Simulation summary

Pd3PtAl8 [Pm-3m]; PET-OMAD-S (machine-learned potential); ΔE_f -0.7 eV per atom
Br4ICl3 [Imm2]; HSE06+D3(BJ) (remark: doubtful: it relaxed to a cell whose proportions differ from the given one's by over 8%); ΔE_f -0.3 eV per atom
LiMgScBr6 [P-31c]; r2SCAN+rVV10; ΔE_f -1.8 eV per atom
Mn2Al [I4/mmm]; MACE-MPA-0 (machine-learned potential); ΔE_f -0.3 eV per atom
CaBeSbH [P3m1]; r2SCAN meta-GGA; ΔE_f -0.7 eV per atom
BaPrCuTe3 [Cmcm]; r2SCAN+rVV10; ΔE_f -1.5 eV per atom
Cr2FeRh9 [P4/mmm]; r2SCAN meta-GGA; ΔE_f -0.1 eV per atom
Sr3Ca6Mg [P2_1/m]; r2SCAN meta-GGA; ΔE_f 0.0 eV per atom
Fe4Zn3 [I4/mmm]; r2SCAN meta-GGA; ΔE_f 0.0 eV per atom
Cu5Hg2BeGe2Te10 [I-42m], treated as non-magnetic; r2SCAN meta-GGA; ΔE_f -0.2 eV per atom
Zr4S3SeTe4 [P3m1]; DFT-LDA (remark: doubtful: it includes the strain energy of another functional's geometry); ΔE_f -1.2 eV per atom
Fe10CoPd [P-1]; r2SCAN meta-GGA; ΔE_f -0.1 eV per atom
NiSiGe [Pmn2_1]; HSE06 hybrid DFT; ΔE_f -0.2 eV per atom
LuCu6Se8 [Fm-3m]; SevenNet-l3i5 (machine-learned potential); ΔE_f -0.2 eV per atom
cubic rubidium selenide; r2SCAN+rVV10; ΔE_f -1.3 eV per atom
Zr5Al [Cmmm]; HSE06 hybrid DFT; ΔE_f -0.2 eV per atom
LaBi2 [Cmmm]; r2SCAN-L (remark: doubtful: it includes the strain energy of another functional's geometry); ΔE_f -0.8 eV per atom
Sn3Ta2NbS6 [P63]; r2SCAN+rVV10; ΔE_f -1.0 eV per atom
K2ZnBr3Cl [P21/m]; r2SCAN+rVV10; ΔE_f -1.7 eV per atom
WNi2Pt [I-4m2]; r2SCAN meta-GGA; ΔE_f -0.2 eV per atom
CaBe2O3 [P-62m]; HSE06 hybrid DFT; ΔE_f -2.9 eV per atom
LaTcO5 [Cmcm]; r2SCAN meta-GGA; ΔE_f -2.3 eV per atom
BaPdSn2 [Cmcm]; GGA-PBEsol; ΔE_f -0.7 eV per atom
Sr2Rh4BiAs3 [P-4m2]; r2SCAN meta-GGA; ΔE_f -0.7 eV per atom
ScNi2B2 [C2/c]; r2SCAN+rVV10; ΔE_f -0.6 eV per atom
RbSrCl3 [Pnma]; GGA-PBEsol; ΔE_f -2.3 eV per atom
Sc4FeAu [C2/c]; r2SCAN meta-GGA; ΔE_f -0.3 eV per atom
Rb2InGe4As7 [Cm]; r2SCAN meta-GGA; ΔE_f -0.3 eV per atom
BaYCuSe3 [Cmcm]; r2SCAN+rVV10; ΔE_f -1.9 eV per atom
V12Au3Al [Pmmm]; r2SCAN meta-GGA; ΔE_f -0.1 eV per atom
ordered Zr1.75Ti0.25Ni [Imma]; GGA-PBEsol; ΔE_f -0.3 eV per atom
Ca2Y3Sn4 [P21/c]; r2SCAN meta-GGA; ΔE_f -0.8 eV per atom